Calculated properties

Compound	Space group	Case	Method	Least plasma energy over polarisations [eV]	Width of the clear window above the lowest plasmon [eV]	Reflectance at 633 nm [%]	Plasmonic quality −ε1/ε2 at 633 nm	Lightness L*	Redness a*
TaMoS4	P3m1	wavelength: 633, thickness: 10	DFT-r2SCAN	0.29	0.00	29	0.00	62	2